* Bi2YLi2 (P-3m1, #164): r2SCAN+rVV10 volume of the unit cell (5 atoms) 133.6 Å³
* EuPt4In (F-43m): r2SCAN volume of the unit cell (Z = 4) 446.2 Å³, volume per atom 18.59 Å³
* HgZnTe2 (P63mc): LDA volume of the unit cell 244.1 Å³, number of atoms in the cell 8, volume per atom 30.51 Å³
* InY3Mg2 (P-3m1, #164): WC volume of the unit cell (6 atoms) 156.5 Å³
* TiZn2Ge (P4/mmm): PET-MAD-S 1.6 (machine-learned potential) volume of the unit cell 58.77 Å³, number of formula units Z 1, volume per atom 14.69 Å³
* YTeF (P63/mmc, #194): HSE06 volume of the unit cell 293.8 Å³, number of formula units Z 4
* GaRu2Sc (Fm-3m, #225): PBE volume of the unit cell (16 atoms) 242.1 Å³, volume per atom 15.13 Å³
* Al6Ni5O14 (Cmmm, #65): r2SCAN volume of the unit cell 936.0 Å³, number of atoms in the cell 100
* BaTiO3 (Amm2): LDA volume of the unit cell 123.4 Å³, number of formula units Z 2
* V2Mg3S8 (R-3m, #166): PET-OMAD-S (machine-learned potential) volume of the unit cell (hexagonal axes, 39 atoms) 823.2 Å³
* GeSb6Te2 (P-3m1, #164): r2SCAN+D4 volume of the unit cell 263.3 Å³, number of formula units Z 1
* Pb5Cu4Y2 (I4/mmm, #139): PET-OMAD-S (machine-learned potential) volume of the unit cell 484.9 Å³, number of atoms in the cell 22